Computed values

Crystal & Space group & Case & Method & Remark & Static dielectric constant \\
\hline
Ca1 Ge1 N2 & I-42d, no. 122 & - & r²SCAN & - & 14.7 \\
Ag1 O2 Sb1 & C2/c, no. 15 & constrained to the NaSbO2 lattice & GGA-PBEsol & doubtful & 26.2 \\
Ca1 O6 Pb1 Sr1 Zr1 & R3, no. 146 & +0.8% [1-100] uniaxial strain & r²SCAN & - & 22.0 \\
Au1 Ba2 Cu1 O4 & C2/m, no. 12 & - & GGA-PBEsol & doubtful & 21.2 \\
Rb2TiCl4Br2 & I4/mmm & - & r²SCAN & - & 7.6 \\